Calculated properties

* Co [Fm-3m]: DFT (PBE) cell volume (4 atoms) 43.40 Å³, volume per atom 10.85 Å³
* Be<sub>2</sub>Zn<sub>3</sub>S<sub>3</sub>Te<sub>2</sub> [R3m, rhombohedral]: PET-MAD-S 1.6 (machine-learned potential) cell volume (hexagonal axes) 624.8 Å³, number of formula units Z 3, volume per atom 20.83 Å³